Simulation summary

| compound | symmetry | functional | result |
|---|---|---|---|
| Ti2O3 | Immm | SevenNet-l3i5 (machine-learned potential) | unit cell volume (Z = 2) 108.0 Å³ |
| SrPbHf$_2$O$_6$ | #25 | PBE+U | unit cell volume 143.6 Å³; number of atoms in the cell 10 |
| PtSSe | Cm | rVV10 | cell volume V (18 atoms) 374.2 Å³ |
| LaHgSbO | P4/nmm | HSE06 | unit cell volume 185.1 Å³; number of formula units Z 2; volume per atom 23.13 Å³ |